First-principles data

Nb3BaO7N (Cm, monoclinic) was studied in DFT-r2SCAN, where its electron effective mass along the b axis equals 0.38 m_e and its me* along c equals 1.1 m_e.